* magnesium gold fluoride (MgAu$_{2}$F$_{12}$) [#115]: r2SCAN + SOC magnitude of the valence-band spin splitting 0.00 meV, spin-splitting energy ΔE (CB) 0.00 meV
* TiAlLaSrO$_{6}$ [#216]: r2SCAN first-step mass uptake from ice 9.1 %
* Cs2Pd2Te4U [C2/m, monoclinic]: HSE06 calculated band gap E$_{g}$ 0.00 eV
* wolframite-type WMgO$_{4}$ [#13]: derived from AMSET without the carriers' screening of phonons (r2SCAN's bands fitted to HSE06's, with spin-orbit coupling), and from the phonons' Boltzmann equation (r2SCAN) peak n-type ZT at 900 K with the lattice thermal conductivity scaled from 300 K 0.057
* melt-quenched amorphous Al$_{0.72}$Si$_{0.28}$O$_{0.82}$N$_{0.55}$: r2SCAN+rVV10 (remark: a learned potential made the glass) material density 3.063 g cm⁻³, Young modulus 189.652 GPa, ⟨CN_cation⟩ 4.261, mean bond length 1.807 Å, formation energy -2.326 eV/atom
* rubidium barium neptunium oxide (Rb$_{2}$BaNpO$_{5}$) [#71]: r2SCAN+U net spin moment 0.00 μ_B/atom
* TaTe$_{4}$I [#2]: r2SCAN shifted to the HSE06 gap + SOC refractive index extrapolated to infinite wavelength 4.11, clamped-ion dielectric permittivity ε(∞) 16.9, index of refraction at 589 nm 3.69, birefringence Δn at long wavelengths 0.961, birefringence (λ = 589 nm) 2.527, direct absorption edge (α = 1 μm⁻¹) 0.68 eV
* tungsten molybdenum aluminum nitride (W$_{2}$MoAl$_{3}$N$_{6}$) [#156], In at the Mo position ($\mathrm{In_{Mo}}$), on 1 of 4 sublattice sites: r2SCAN+rVV10 (remark: doubtful: the cells may differ in a second way, such as a distortion that only some of them made, so their differences needn't come from the stated change) electronic density of states near the Fermi level (within about 0.4 eV) 0.289 states/eV per atom, spin polarization near E$_{F}$ -7.00 %, total spin magnetic moment of the cell 3.688 μ_B, largest on-site spin moment 0.407 μ_B
* Sc-Zr-In compound Sc$_{5}$ZrIn$_{4}$ [#47]: r2SCAN μ_0M_s 0.074 T, spin polarisation at the Fermi level 23 %
* Cr-Co-Ni compound CrCoNi$_{2}$ [#119]: r2SCAN real permittivity ε′ at 633 nm -4.2, optical dielectric constant (imaginary part, 633 nm) 34
* ordered Ba$_{0.75}$Sr$_{0.25}$S [#65], at a temperature of 600 K: r2SCAN+rVV10 cubic anharmonic force as a percentage of the harmonic force at classical thermal displacements 27, percentage contribution of four-phonon processes to the scattering of heat-carrying phonons 12, Wigner coherence term as a percentage of total κ$_{L}$ 6
* Y-Pt-Ag compound Y$_{5}$PtAg$_{4}$ [#123]: r2SCAN ⟨q$_{Bader}$⟩(Y) 1.63 e, ⟨q$_{Bader}$⟩(Pt) -2.01 e, ⟨q$_{Bader}$⟩(Ag) -1.53 e
* Mn11Si5 [Pm-3m]: r2SCAN mean Bader atomic volume of manganese 10.6 Å^3, mean Bader atomic volume of silicon 12.2 Å^3
* C$_{6}$H$_{3}$Cl$_{2}$OTl [#14], F at the O position ($\mathrm{F_{O}}$): r2SCAN+rVV10 with HSE06 band edges ZPL for capture of a valence-band hole (initial charge state 0) 2.06 eV
* Cs-K-Al-Bi compound Cs$_{2}$KAlBi$_{2}$ [#72]: r2SCAN+rVV10 energy spacing of the two uppermost valence bands 0.08 eV
* nickel palladium antimonide (NiPd$_{6}$Sb) [#225], double counting: fixed, bands: r2scan, kelvin: 600: r2SCAN+DMFT at 600 K with a fixed double counting, paramagnetic DMFT-calculated electronic gap of the paramagnet 0.0 eV, largest long-lived local moment of the paramagnet along a single axis from dynamical mean-field theory 0.80 μ_B, largest equal-time local moment ⟨m_z²⟩^(1/2) from dynamical mean-field theory (DMFT) 1.04 μ_B
* AgNaC$_{2}$N$_{2}$ [#166]: LAK (remark: doubtful: it includes the strain energy of another functional's geometry) formation energy per atom -0.15 eV/atom
* amorphous Mg45Ca36Zr19: r2SCAN (remark: a learned potential made the glass; the alloy has partly unmixed) specific heat capacity in the harmonic approximation at 500 K 0.574 kJ/(kg K), specific heat capacity in the harmonic approximation at 600 K 0.577 kJ/(kg K)
* palladium bismuth phosphide (Pd$_{4}$BiP) [#8]: HISS volume 16.8 Å3/atom
* gold gallium telluride (AuGaTe$_{2}$) [#122]: optB88-vdW (remark: without LO-TO splitting) highest optical phonon frequency at Γ 184 1/cm
* barium strontium scandium oxide (BaSrSc$_{4}$O$_{8}$) [#162]: PBEsol formation energy per atom -3.27 eV/atom
* magnesium rhodium beryllium boride (Mg$_{2}$Rh$_{5}$BeB$_{2}$) [#127]: r2SCAN + SOC (remark: The undoped crystal's own electrons and holes change the coefficient by 10 μV/K or more up to 10²¹ per cm³ at 300 K, up to 10²¹ at 600 K and up to 10²¹ at 900 K, and the second set's often at heavier doping and lower temperature too. Those values hang on the overlap, and on giving electrons and holes the same relaxation time. r2SCAN can close a real gap) undoped a-axis Seebeck coefficient at room temperature -9 μV K⁻¹, undoped a-axis Seebeck coefficient at 600 K -13 μV K⁻¹, undoped a-axis Seebeck coefficient at 900 K -12 μV K⁻¹, intrinsic Seebeck coefficient along the c axis at room temperature 6 μV K⁻¹, intrinsic Seebeck coefficient along the c axis at 600 K 11 μV K⁻¹, intrinsic Seebeck coefficient along the c axis at 900 K 16 μV K⁻¹
* PdTeI [#131]: PBEsol + SOC EPC constant λ 0.47, share of the total EPC constant due to the three lowest-frequency phonon branches 11 %, SC transition temperature (Tc) 0.41 K, superconducting Tc from anisotropic theory 0.45 K, superconducting transition temperature from the McMillan formula 0.48 K, superconducting transition temperature from the Allen–Dynes formula 0.49 K
* Ba$_{4}$PoTe$_{3}$ [#221], +0.8% equibiaxial strain in (001): r2SCAN static relative permittivity 12.0